First-principles data

[r2SCAN, from the elastic constants] MnCd4Te5 (I-4): longitudinal sound speed of a polycrystal = 3.27 km/s, shear sound speed of a polycrystal = 1.58 km/s, Debye temperature from the elastic constants = 161 K